First-principles data

rhombohedral ordered Mg$_{0.5}$Cd$_{0.5}$Te$_{0.5}$Se$_{0.5}$ (R3m, #160) by r2SCAN and r2SCAN+rVV10 → largest linear electro-optic coefficient 2.98 pm/V, maximum n³r 39.8 pm/V, largest electro-optic n³r normalised to the permittivity along the field 4.66 pm/V
monoclinic ordered Mg$_{0.25}$Zn$_{0.5}$Hg$_{0.25}$Se$_{0.5}$Te$_{0.5}$ (Pm, #6) by DFT (r2SCAN) → isotropic aggregate V$_S$ 1.841 km/s, θ$_D$ from the mean sound velocity 201.9 K
Ag2Te3 (Immm), (001) surface, 9.9 Å film by hybrid DFT (HSE06) (remark: doubtful) → average DOS within approximately ±0.2 eV of the Fermi level 0.221 states/eV per atom
tetragonal Au$_5$CrAs (P4/mmm, #123) by PET-OMat-S (machine-learned potential) (remark: not the ground state) → cell volume per atom 18.9 A^3/atom